RhSc2O5 in Cc
functional: hybrid DFT (HSE06)
unit-cell volume (96 atoms): 1089 Å³

ZnB12O24H10 in P21/c
functional: MS2
unit-cell volume (94 atoms): 846.0 Å³

GeSiO4 in P321
functional: SevenNet-l3i5 (machine-learned potential)
unit-cell volume: 206.7 Å³
number of formula units Z: 2
volume per atom: 17.22 Å³

TaW in P4/nmm
functional: PET-OMat-S (machine-learned potential)
unit-cell volume (4 atoms): 68.47 Å³

PdMnF4 in Cmmm
functional: MACE-MPA-0 (machine-learned potential)
unit-cell volume (12 atoms): 172.3 Å³

Ga3PdNi2Mg3 in P-6
functional: SevenNet-0 (machine-learned potential)
remark: doubtful: it relaxed to a cell whose proportions differ from the given one's by over 8%
unit-cell volume (Z = 1): 141.5 Å³

Ta2LiAgS6 in Cmmm
functional: rev-vdW-DF2
unit-cell volume: 400.8 Å³
number of atoms in the cell: 20

ZrAs in P63mc
functional: DFT-LDA
unit-cell volume: 100.8 Å³
number of atoms in the cell: 4
volume per atom: 25.20 Å³